Computed values

Ti2WPt (Fm-3m) | DFT (LDA) | average volume per atom 14.7 A^3/atom
alpha-Rh₂As(100), a half layer of As termination above 2 Rh | DFT-r2SCAN | work function φ 4.80 eV
Hg2Os2O7 (Fd-3m) | DFT-r2SCAN | volume scaling exponent of the magnetic moment 0.50 | incompressibility K 192 GPa
MnCoO4 (P21) | r2SCAN+D3(BJ) (remark: doubtful) | average volume per atom 10.4 A^3/atom
glassy silicon titanium boron aluminum oxide (Si₀.₆₉Ti₀.₁₃B₀.₁₁Al₀.₀₇O₁.₉₁) | r2SCAN+rVV10 (remark: a learned potential made the glass) | volumetric mass density 2.41 g cm⁻³
monoclinic CoBrF (C2/m) | r2SCAN+U+rVV10 | absolute value of eQV_zz/h at the bromine nucleus 40.3 MHz | highest nuclear quadrupole resonance frequency of bromine 21.1 MHz | electric field gradient Vzz at F -5.58 ×10²¹ V/m² | fluorine electric field gradient (EFG) asymmetry parameter 0.28
Nb₂Cu, thin (001)-oriented layer, about 9 Å thick | PBEsol+DMFT | calculated E_gap 0.00 eV
ramsdellite TiO2 (Pnma) | DD-PBE0 | calculated width of the largest electronic gap close to EF 4.179 eV | calculated occupied-unoccupied gap 4.179 eV; vs lab value: TiO2 (phase not stated): band gap = 3.0 eV (298 K)
cubic InAl₃Sb₄ (P4̄3m), electrons as charge carriers | HSE06 with spin–orbit coupling | thermopower S with 1e+18 carriers/cm³ at 600 K -494 uV/K | thermopower S with 1e+19 carriers/cm³ at 600 K -304 uV/K | thermopower S with 1e+20 carriers/cm³ at 600 K -168 uV/K | thermopower S with 1e+21 carriers/cm³ at 600 K -99 uV/K
rhombohedral Na₂LiRhCl₆ (R3) | DFT-HSE06 | calculated E_gap 3.70 eV
hexagonal Nd₃Mn₃Fe₈B₄ (P6/mmm) | DFT-r2SCAN (remark: 4f moments left out) | magnetization M 1.37 μ_B/atom
monoclinic BaPuBr₄ (C2/c) | r2SCAN+rVV10 | E above hull 0.0 meV/atom | cohesive energy 4.19 eV/atom | crystal density 5.93 g cm⁻³ | formation energy with SOC -2.166 eV/atom
monoclinic Ga₃AsS₃ (Cm) | HSE06 with spin–orbit coupling | undoped Seebeck coefficient at 900 K -480 uV/K
NbWSiC3 (P3m1), +0.8% biaxial strain in the (10-10) plane | DFT (LDA) | density of states within about 0.2 eV of the Fermi energy 0.458 states/eV per atom | strain energy 2.282 meV/atom | mean in-plane stress (negative in compression) 3.610 GPa
Ag4AuGa3 (I4/mmm) | DFT-r2SCAN | bulk modulus B 94 GPa
HfTi2Pd2 (I4/mmm) | DFT-r2SCAN | Ti–Pd nearest-neighbor distance 2.70 Å | Hf–Pd nearest-neighbor distance 2.92 Å
hexagonal TaRu₇ (P6̄m2), 3d core orbital of ruthenium, reference: ruthenium, in space group 194 | DFT-r2SCAN | core-level binding energy referenced to the Fermi level 279.65 eV | core-level ΔEb -0.35 eV | initial-state core-level shift -0.37 eV | core-level shift due to final-state effects 0.02 eV
tetragonal HfCrN (P4/nmm), Fe atom occupying a Cr lattice site, 1 in 8 | PBEsol+DMFT | maximum long-time d-shell magnetic moment in the paramagnetic phase 0.899 μ_B | highest instantaneous on-site magnetic moment of the d electrons 2.140 μ_B
Pm2ScRhO6 (P21/c) | DFT-HSE06 (remark: 4f levels left out) | calculated E_gap 3.62 eV
GeF2 (P212121), electrons | HSE06 with spin–orbit coupling | peak relaxation-time-normalized power factor at 300 K 13 ×10¹⁰ W/(m K² s) | peak relaxation-time-normalized power factor at 600 K 38 ×10¹⁰ W/(m K² s) | peak relaxation-time-normalized power factor at 900 K 59 ×10¹⁰ W/(m K² s)
SnPt2S3Se3 (P3m1), -1.6% biaxial strain in the (0001) plane | DFT (LDA) | electron band mass 0.46 mₑ
monoclinic Ag₂HgSnTe₃S (Cm), Fe atom occupying a Sn lattice site, in the growth that favours it most | r2SCAN+rVV10 with HSE06 band edges (remark: further charges may be stable) | defect formation energy at mid-gap 1.08 eV
hexagonal MnAuZn₄ (P6/mmm) | DFT-r2SCAN | formation energy from the elements -0.13 eV/atom
Ca8N4S (F-43m) | DFT-r2SCAN | √⟨u²⟩ per Cartesian component for Ca at 298 K 0.104 Å | √⟨u²⟩ per Cartesian component for N at 298 K 0.104 Å | √⟨u²⟩ per Cartesian component for S at 298 K 0.122 Å
Ti2TaMo3 (Cmmm) | DFT-r2SCAN | spectral extent of optical hyperbolicity 0.00 eV | absorptive part ε2 of the interband dielectric function averaged from 800 to 2500 nm 31
hexagonal LuHSe (P6̄m2) | DFT-r2SCAN | r2SCAN band gap without spin-orbit coupling 1.89 eV
tetragonal Hf₄CuP (P4/mcc) | DFT-PBEsol | density of states within about 0.4 eV of the Fermi energy 0.812 states/eV per atom
infinite-layer SrCuO₂ (P4/mmm) | DFT-r2SCAN | E above hull 9 meV/atom | cohesive energy 4.77 eV/atom | crystal density 5.78 g cm⁻³; vs lab value: SrCuO2 (Cmcm): density = 5.32 g/cm³ (single crystal, X-ray density)
monoclinic C₄H₆O₇Sr(001) (P2₁), H (out of HO) termination above a half layer of O, H, Sr, a half layer of O, O (out of HO) and O | r2SCAN+rVV10 | surface formation energy 0.44 J/m2
orthorhombic Y₃MgIr₃Zn₂ (Amm2) | DFT-r2SCAN | elastic modulus c11 155 GPa | elastic modulus c12 98.9 GPa | elastic modulus c13 96.3 GPa | elastic modulus c22 160 GPa | elastic modulus c23 76.7 GPa | elastic modulus c33 162 GPa
hexagonal Hf₃Ti₂Ga₃ (P6₃/mcm) | DFT-r2SCAN | magnetization M 0.21 μ_B/atom
rhombohedral CaSnF₆ (R3̄), electrons as charge carriers | r2SCAN with spin–orbit coupling | thermopower S with 1e+18 carriers/cm³ at 300 K -455 uV/K | thermopower S with 1e+19 carriers/cm³ at 300 K -261 uV/K | thermopower S with 1e+20 carriers/cm³ at 300 K -97 uV/K | thermopower S with 1e+21 carriers/cm³ at 300 K -23 uV/K